With r²SCAN+rVV10, we obtain for Hg2SnSe4 (space group I-42m) a density of 6.85 g/cm^3 and a cohesive energy Ec of 2.56 eV per atom. As measured, Hg2SnSe4 (thiogallate (defect chalcopyrite), I-4) has a density of 7.13 g/cm³ (calculated from lattice parameters, X-ray).